Computed values

crystal & symmetry & case & experiment & theory & remark & result \\
\hline
orthorhombic GaSeCl & Pnnm & - & - & HSE06+D3 & - & volume 25 Å³/atom \\
tetragonal ZnAgCaSi₂ & I4̄m2 & +3% biaxial strain in the (001) plane & - & MS2 & - & density of states within about 0.2 eV of the Fermi level 0.221 states/eV per atom \\
chalcophanite (ZnMn₃O₇·3H₂O) & - & - & - & r2SCAN+U+rVV10 shifted to the HSE06 gap & - & refractive index at long wavelengths 2.13; electronic permittivity 4.56; refractive index at 589 nm 2.22; birefringence at long wavelengths 0.219; birefringence at 589 nm 0.256; Abbe number 17 \\
a-Hf₀.₆Tb₀.₄O₁.₈ on a ML WSe₂ substrate & - & - & - & r²SCAN & a learned potential made the glass; this method failed its lab check & insulator density 8.570 g/cm³; insulator's optical permittivity 3.977 \\
pseudobrookite-type magnesium dititanate & - & - & Young's modulus 250 GPa (298 K) & r²SCAN & - & shear modulus 79 GPa; Young's modulus 207 GPa \\
Ba2Pd6SnGe & C2/m & - & - & r²SCAN & - & volume 23 Å³/atom \\
cubic In₂Sc₆O & Fm3̄m & - & - & r²SCAN & - & formation energy -1.0 eV/atom \\
Sc4Zr & Cmmm & - & - & r²SCAN & - & nearest neighbours (Sc–Sc) 2.94 Å; nearest neighbours (Sc–Zr) 3.05 Å \\
orthorhombic Ga₈Mg₃Ca₃ & Immm & - & - & r²SCAN & - & calculated band gap 0.0 eV \\
K2Zn(SO4)2·6H2O & P21/c & - & - & r²SCAN & - & hole mass (along c) 8.0 m_e; hole mass (along b) 26 m_e \\
cubic AlPtHfLi & F4̄3m & - & - & PBEsol & - & mean electron effective mass 1.64 m_e \\
C13H12N2O & P-1 & - & - & r2SCAN+rVV10 & - & bulk over shear modulus 2.29; longitudinal sound speed 3.89 km/s; transverse sound speed 2.05 km/s; mean sound speed 2.29 km/s; Debye temperature 329 K; minimum lattice thermal conductivity 1.0 W/(m K) \\
Y3Pt7Au2 & R-3m & - & - & r²SCAN & - & colour CIELAB (L*) 82; colour CIELAB (a*) -1; colour CIELAB (b*) 0.00; colour CIELAB (C*) 1 \\
TaNi3 & Pmmn & (010) surface, ending in 2 Ni over TaNi & - & r²SCAN & - & work function 4.7 eV \\
AlB2-type HfB2 & P6/mmm & - & - & r²SCAN & - & rms displacement along one axis at 0 K (Hf) 0.024 Å; rms displacement along one axis at 0 K (B) 0.051 Å \\
Ni2(m-dobdc) (C₈H₂Ni₂O₆) & - & - & - & r2SCAN+rVV10 & - & nearest neighbours (H–C) 1.08 Å; nearest neighbours (C–O) 1.26 Å; nearest neighbours (C–C) 1.38 Å; nearest neighbours (Ni–O) 1.95 Å \\